DFT results

1. GaZn6Mg in Pmm2, #25: r2SCAN worst-axis ρ_0λ 13.4 ×10⁻¹⁶ Ω m²
2. Ru4PdAl5 in P4/mmm: r2SCAN worst-axis ρ_0λ 19.7 ×10⁻¹⁶ Ω m²
3. Bi3La8AsTe4 in R-3m, #166: r2SCAN+rVV10 worst-axis ρ_0λ 27.7 ×10⁻¹⁶ Ω m²
4. Pd2NiGa in Fmmm: r2SCAN worst-axis ρ_0λ 18.5 ×10⁻¹⁶ Ω m²